Calculated properties

Formula; Space group; Theory; Total magnetic moment per atom [μB per atom]
CsGaSnTe4; P4/nbm; r²SCAN+rVV10; 0.0